Task: estimate the r2SCAN result for Pd8SbP2 (C2/m).
Answer: unit cell volume 338.3 Å³, number of atoms in the cell 22 and volume per atom 15.38 Å³

Q: What does HSE06 give for InGaWO6 (P-31c)?
A: The conventional cell volume (18 atoms) is 205.3 Å³.

Q: What does WC give for Sr2SnTiO6 (I4/m)?
A: The cell volume is 250.5 Å³, the number of atoms in the cell is 20 and the volume per atom is 12.53 Å³.

Q: What does HSE06 give for KS (Immm)?
A: The cell volume V is 265.6 Å³ and the number of atoms in the cell is 8.

Q: What does r2SCAN give for SnSiGe2 (P3m1)?
A: The cell volume V is 200.1 Å³, the number of atoms in the cell is 8 and the volume per atom is 25.01 Å³.

Q: What does r2SCAN+SOC give for Pd6SnSb2 (P-62m)?
A: The unit cell volume is 154.7 Å³, the number of atoms in the cell is 9 and the volume per atom is 17.18 Å³.

Q: What does r2SCAN+U give for KMo3O9 (C2/m)?
A: The volume of the conventional unit cell (26 atoms) is 309.1 Å³ and the volume per atom is 11.89 Å³.

Task: estimate the MACE-MPA-0 (machine-learned potential) result for Rb4FeSbCl12 (P4/mmm).
Answer: cell volume (Z = 1) 556.7 Å³

Task: estimate the r2SCAN result for CaLaAu2Pb2 (P-4m2).
Answer: cell volume (Z = 1) 170.8 Å³

Q: What does HSE06 give for SrCu2O2 (I41/amd)?
A: The cell volume (20 atoms) is 296.0 Å³ and the volume per atom is 14.80 Å³.

Q: What does PET-MAD-S 1.6 (machine-learned potential) give for Lu2ScAl9 (P-3m1)?
A: The cell volume V is 215.8 Å³ and the number of formula units Z is 1.

Task: estimate the r2SCAN result for HfSi2GeO8 (Cmm2).
Answer: unit cell volume (Z = 2) 223.2 Å³ and volume per atom 9.299 Å³

Q: What does r2SCAN give for Ti9Ta11Ge8C16 (R-3m)?
A: The unit-cell volume (hexagonal axes) is 1668 Å³ and the number of atoms in the cell is 132.

Q: What does r2SCAN give for Hf18Si19 (Pmmn)?
A: The volume of the conventional unit cell (Z = 2) is 1244 Å³.

Task: estimate the vdW-DF2 result for scheelite-type CaMoO4 (I41/a).
Answer: unit cell volume (24 atoms) 333.4 Å³ and volume per atom 13.89 Å³

Task: estimate the PBEsol result for TiAu4Zn3 (I4/mmm).
Answer: unit cell volume 503.0 Å³ and number of formula units Z 4

Q: What does PBEsol give for FeCo2NiB4 (Pm)?
A: The unit cell volume (Z = 1) is 60.70 Å³.

Task: estimate the PBEsol result for rhombohedral RbGeI3 (R3m).
Answer: volume of the conventional unit cell (hexagonal axes) 589.6 Å³, number of formula units Z 3 and volume per atom 39.30 Å³

Task: estimate the r2SCAN result for NaTlTcF6 (P-31c).
Answer: volume of the unit cell 328.0 Å³ and number of formula units Z 2

Task: estimate the r2SCAN result for GaBiTe2 (R-3m).
Answer: unit-cell volume (hexagonal axes, Z = 3) 372.5 Å³ and volume per atom 31.04 Å³

Q: What does SevenNet-0 (machine-learned potential) give for GaBSb2 (R3m)?
A: The cell volume (hexagonal axes) is 275.3 Å³ and the number of formula units Z is 3.

Task: estimate the PBE result for antifluorite dirubidium selenide.
Answer: volume of the unit cell (Z = 4) 534.4 Å³ and volume per atom 44.54 Å³

Q: What does HSE06 give for SiP2 (silicon diphosphide) (P-421m)?
A: The unit cell volume (6 atoms) is 128.0 Å³ and the volume per atom is 21.33 Å³.

Q: What does PBEsol give for PbFeZr2O6 (P4/mmm)?
A: The cell volume is 137.7 Å³ and the number of formula units Z is 1.

Q: What does r2SCAN give for Y2Co2Br (P63/mmc)?
A: The cell volume is 220.1 Å³ and the number of formula units Z is 2.

Q: What does HSE12 give for ScAgZnAl (F-43m)?
A: The unit-cell volume is 274.7 Å³ and the number of formula units Z is 4.

Task: estimate the r2SCAN+SOC result for VNb3C2N2 (P3m1).
Answer: volume of the unit cell (Z = 1) 85.19 Å³

Q: What does PET-OMat-S (machine-learned potential) give for MnFeCo2 (P4/mmm)?
A: The unit-cell volume (Z = 1) is 46.85 Å³ and the volume per atom is 11.71 Å³.

Task: estimate the r2SCAN+U result for Tm2Ni2O7 (Fd-3m).
Answer: cell volume V (88 atoms) 913.4 Å³

Q: What does MACE-MPA-0 (machine-learned potential) give for Au7Cu (Fmmm)?
A: The cell volume V (Z = 4) is 558.4 Å³.

Q: What does r2SCAN+rVV10 give for W2Te2SeS (P21/c)?
A: The conventional cell volume is 542.6 Å³ and the number of atoms in the cell is 24.

Q: What does r2SCAN give for YSc2In9 (P4/mmm)?
A: The volume of the unit cell (Z = 1) is 280.0 Å³ and the volume per atom is 23.33 Å³.